Computed values

Q: What does r2SCAN with HSE06 band edges give for fluorine on the oxygen site in Ba2P2TeO9 [P-1] (site 2i at 0.04 0.71 0.35, in the growth that favours it most) (remark: further charges may be stable)?
A: The defect formation energy at mid-gap is 0.73 eV.

Task: estimate the r2SCAN+rVV10 result for tin zinc indium oxide glass (Sn0.67Zn0.17In0.16O1.75) (remark: a learned potential made the glass).
Answer: material density 6.528 g/cc, tensile modulus 122.639 GPa, avg. CN of cations 5.650, average bond distance 2.076 Å and formation energy E_f -1.734 eV atom⁻¹

Q: What does DFT-r2SCAN give for Mg2Pd6Pt [P42/mnm]?
A: The bulk modulus B is 156 GPa.

Q: What does HSE06+BSE give for FeC6Ge2N6 [P-3]?
A: The E_opt (first bright exciton) is 4.273 eV and the real part of the complex refractive index at 589 nm with excitonic effects is 2.063.